DFT results

Task: estimate the CHGNet 0.3.0 (machine-learned potential) result for tetragonal Ba2BiO6Ta (space group P4/mmm).
Answer: unit cell volume (Z = 1) 164.2 Å³